Calculated properties

PBEsol gives HfSi6C3Ge4 [#8] a mean distance from the Hf site to its 3 nearest neighbours of 2.713 Å.